Simulation summary

Ti5Ga3S [P63/mcm] | r2SCAN | average net Bader charge per Ti atom: 1.19 e | average net Bader charge per Ga atom: -1.51 e | average net Bader charge per S atom: -1.45 e
C4H10CuN12 [No. 14] | r2SCAN+rVV10 | average net Bader charge per Cu atom: 1.12 e | average net Bader charge per C atom: 0.93 e | average net Bader charge per N atom: -0.59 e | average net Bader charge per H atom: 0.22 e
C7H17Cl2F3N2O4Pt [P-1] | r2SCAN+rVV10 | average net Bader charge per F atom: -0.68 e
CaAg3Al2 [No. 191] | r2SCAN | average net Bader charge per Ca atom: 1.42 e | average net Bader charge per Ag atom: -1.08 e | average net Bader charge per Al atom: 0.91 e